Simulation summary

| Crystal | Symmetry | System | Method | Remark | Result |
|---|---|---|---|---|---|
| copper zinc silicon sulfide (Cu2ZnSiS4) | Pmn2_1 | conduction electrons | HSE06+SOC | - | thermoelectric power (TEP) at 600 K with doping of 1e+18 per cubic centimetre -431 μV/K; thermoelectric power (TEP) at 600 K with doping of 1e+19 per cubic centimetre -244 μV/K; thermoelectric power (TEP) at 600 K with doping of 1e+20 per cubic centimetre -129 μV/K; thermoelectric power (TEP) at 600 K with doping of 1e+21 per cubic centimetre -81 μV/K |
| hexagonal LaBr3 | P63/m | electrons | HSE06+SOC | - | thermoelectric power (TEP) at 600 K with doping of 1e+18 per cubic centimetre -613 μV/K; thermoelectric power (TEP) at 600 K with doping of 1e+19 per cubic centimetre -416 μV/K; thermoelectric power (TEP) at 600 K with doping of 1e+20 per cubic centimetre -228 μV/K |
| α-strontium cyanamide | - | holes | r2SCAN+SOC | - | thermoelectric power (TEP) at 600 K with doping of 1e+18 per cubic centimetre 740 μV/K; thermoelectric power (TEP) at 600 K with doping of 1e+19 per cubic centimetre 542 μV/K; thermoelectric power (TEP) at 600 K with doping of 1e+20 per cubic centimetre 348 μV/K; thermoelectric power (TEP) at 600 K with doping of 1e+21 per cubic centimetre 183 μV/K |
| AgCd2AlSe4 (silver cadmium aluminum selenide) | I-42m | conduction electrons | r2SCAN+SOC | - | thermoelectric power (TEP) at 600 K with doping of 1e+18 per cubic centimetre -331 μV/K; thermoelectric power (TEP) at 600 K with doping of 1e+19 per cubic centimetre -152 μV/K; thermoelectric power (TEP) at 600 K with doping of 1e+20 per cubic centimetre -47 μV/K |
| zirconium triselenide (ZrSe3) | Cmcm | conduction electrons | r2SCAN+SOC | The undoped crystal's own electrons and holes change the coefficient by 10 μV/K or more up to 10¹⁸ per cm³ at 600 K and up to 10¹⁹ at 900 K, and the second set's often at heavier doping and lower temperature too. Those values hang on the gap, and on giving electrons and holes the same relaxation time. r2SCAN usually makes a gap too narrow | thermoelectric power (TEP) at 600 K with doping of 1e+18 per cubic centimetre -437 μV/K; thermoelectric power (TEP) at 600 K with doping of 1e+19 per cubic centimetre -434 μV/K; thermoelectric power (TEP) at 600 K with doping of 1e+20 per cubic centimetre -244 μV/K; thermoelectric power (TEP) at 600 K with doping of 1e+21 per cubic centimetre -88 μV/K |
| BaBi2O6 (barium bismuth oxide) | Fddd | holes | r2SCAN+SOC | - | thermoelectric power (TEP) at 600 K with doping of 1e+18 per cubic centimetre 749 μV/K; thermoelectric power (TEP) at 600 K with doping of 1e+19 per cubic centimetre 551 μV/K; thermoelectric power (TEP) at 600 K with doping of 1e+20 per cubic centimetre 355 μV/K; thermoelectric power (TEP) at 600 K with doping of 1e+21 per cubic centimetre 179 μV/K |
| delafossite-type copper tantalum nitride | - | conduction electrons | HSE06+SOC | - | thermoelectric power (TEP) at 600 K with doping of 1e+18 per cubic centimetre -674 μV/K; thermoelectric power (TEP) at 600 K with doping of 1e+19 per cubic centimetre -476 μV/K; thermoelectric power (TEP) at 600 K with doping of 1e+20 per cubic centimetre -280 μV/K; thermoelectric power (TEP) at 600 K with doping of 1e+21 per cubic centimetre -103 μV/K |
| Ca3InAs2N | Immm | conduction electrons | r2SCAN+SOC | The undoped crystal's own electrons and holes change the coefficient by 10 μV/K or more up to 10¹⁸ per cm³ at 300 K, up to 10¹⁹ at 600 K and up to 10²⁰ at 900 K, and the second set's often at heavier doping and lower temperature too. Those values hang on the gap, and on giving electrons and holes the same relaxation time. r2SCAN usually makes a gap too narrow. HSE06 gives these bands a gap of 0.02 eV | thermoelectric power (TEP) at 600 K with doping of 1e+18 per cubic centimetre -98 μV/K; thermoelectric power (TEP) at 600 K with doping of 1e+19 per cubic centimetre -124 μV/K; thermoelectric power (TEP) at 600 K with doping of 1e+20 per cubic centimetre -114 μV/K |
| Ba2Sr(BO3)2 | C2/m | holes | HSE06+SOC | - | thermoelectric power (TEP) at 600 K with doping of 1e+18 per cubic centimetre 779 μV/K; thermoelectric power (TEP) at 600 K with doping of 1e+19 per cubic centimetre 581 μV/K; thermoelectric power (TEP) at 600 K with doping of 1e+20 per cubic centimetre 384 μV/K; thermoelectric power (TEP) at 600 K with doping of 1e+21 per cubic centimetre 197 μV/K |
| BaCu2GeSeS3 | P1 | conduction electrons | r2SCAN+SOC | The undoped crystal's own electrons and holes change the coefficient by 10 μV/K or more up to 10¹⁸ per cm³ at 900 K, and the second set's often at heavier doping and lower temperature too. Those values hang on the gap, and on giving electrons and holes the same relaxation time. r2SCAN usually makes a gap too narrow. HSE06 gives these bands a gap of 1.60 eV | thermoelectric power (TEP) at 600 K with doping of 1e+18 per cubic centimetre -484 μV/K; thermoelectric power (TEP) at 600 K with doping of 1e+19 per cubic centimetre -289 μV/K; thermoelectric power (TEP) at 600 K with doping of 1e+20 per cubic centimetre -118 μV/K |
| Sn3SeS2 | P-3m1 | electrons | r2SCAN+SOC | The undoped crystal's own electrons and holes change the coefficient by 10 μV/K or more up to 10¹⁸ per cm³ at 300 K, up to 10¹⁹ at 600 K and up to 10²⁰ at 900 K, and the second set's often at heavier doping and lower temperature too. Those values hang on the gap, and on giving electrons and holes the same relaxation time. r2SCAN usually makes a gap too narrow. HSE06 gives these bands a gap of 0.16 eV | thermoelectric power (TEP) at 600 K with doping of 1e+18 per cubic centimetre -43 μV/K; thermoelectric power (TEP) at 600 K with doping of 1e+19 per cubic centimetre -107 μV/K; thermoelectric power (TEP) at 600 K with doping of 1e+20 per cubic centimetre -157 μV/K; thermoelectric power (TEP) at 600 K with doping of 1e+21 per cubic centimetre -54 μV/K |
| AgCuHgSnTe4 | I-4 | electrons | HSE06+SOC | - | thermoelectric power (TEP) at 600 K with doping of 1e+18 per cubic centimetre -148 μV/K; thermoelectric power (TEP) at 600 K with doping of 1e+19 per cubic centimetre -186 μV/K; thermoelectric power (TEP) at 600 K with doping of 1e+20 per cubic centimetre -85 μV/K |
| Sr3Sn2O7 (strontium tin oxide) | I4/mmm | holes | r2SCAN+SOC | - | thermoelectric power (TEP) at 600 K with doping of 1e+18 per cubic centimetre 745 μV/K; thermoelectric power (TEP) at 600 K with doping of 1e+19 per cubic centimetre 547 μV/K; thermoelectric power (TEP) at 600 K with doping of 1e+20 per cubic centimetre 352 μV/K; thermoelectric power (TEP) at 600 K with doping of 1e+21 per cubic centimetre 179 μV/K |
| Ta2Rh2InSb (tantalum rhodium indium antimonide) | I-42d | holes | HSE06+SOC | - | thermoelectric power (TEP) at 600 K with doping of 1e+18 per cubic centimetre 615 μV/K; thermoelectric power (TEP) at 600 K with doping of 1e+19 per cubic centimetre 418 μV/K; thermoelectric power (TEP) at 600 K with doping of 1e+20 per cubic centimetre 234 μV/K; thermoelectric power (TEP) at 600 K with doping of 1e+21 per cubic centimetre 103 μV/K |
| gallium(II) sulfide (GaS) | P-6m2 | holes | r2SCAN+SOC | - | thermoelectric power (TEP) at 600 K with doping of 1e+18 per cubic centimetre 578 μV/K; thermoelectric power (TEP) at 600 K with doping of 1e+19 per cubic centimetre 380 μV/K; thermoelectric power (TEP) at 600 K with doping of 1e+20 per cubic centimetre 188 μV/K |
| SmCdGa | P-62m | electrons | r2SCAN+SOC | The undoped crystal's own electrons and holes change the coefficient by 10 μV/K or more up to 10²¹ per cm³ at 300 K, up to 10²¹ at 600 K and up to 10²¹ at 900 K, and the second set's often at heavier doping and lower temperature too. Those values hang on the overlap, and on giving electrons and holes the same relaxation time. r2SCAN can close a real gap. In the DFT code and without spin-orbit coupling, HSE06 gives these bands no gap | thermoelectric power (TEP) at 600 K with doping of 1e+18 per cubic centimetre -26 μV/K; thermoelectric power (TEP) at 600 K with doping of 1e+19 per cubic centimetre -26 μV/K; thermoelectric power (TEP) at 600 K with doping of 1e+20 per cubic centimetre -28 μV/K; thermoelectric power (TEP) at 600 K with doping of 1e+21 per cubic centimetre -35 μV/K |